BaHo₂NiO₅ (Immm, #71) / PBEsol, harmonic, at constant volume / harmonic Cv(298 K) from PBEsol: 189.0 J/(mol K)
NiO₃Pr (R3̄c, #167) / PBEsol, harmonic, at constant volume / harmonic Cv(298 K) from PBEsol: 101.5 J/(mol K)
Li₂S₂Sr (P3̄m1, #164) / PBEsol, harmonic, at constant volume / harmonic Cv(298 K) from PBEsol: 110.5 J/(mol K)
Li₃O₅SbZn (Cm, #8), element: Sb / PBEsol, harmonic, at constant volume / harmonic Cv(298 K) from PBEsol: 194 J/(mol K)